Computed values

At the an independent-particle absorption spectrum (r2SCAN+rVV10, shifted to G0W0's gap) level, NaRb₅Se₃ [Amm2, no. 38] (gap: G0W0, wavelength: 589, thickness: 500) shows an Abbe number (ν_d) of 19.4.